Computed values

r2SCAN+rVV10 predicts that lithium indium aluminum chloride (LiInAl2Cl8) [P-3m1] has a number of 5s electrons per indium atom in filled states of 2.0, a VBM-referenced center of mass of the occupied In 5s partial DOS of -1.37 eV, a number of 5p electrons per indium atom in filled states of 0.6, a number of 3p electrons per aluminum atom in filled states of 1.4, a number of 3p electrons per chlorine atom in filled states of 5.5 and a VBM-referenced center of mass of the occupied Cl 3p partial DOS of -2.38 eV.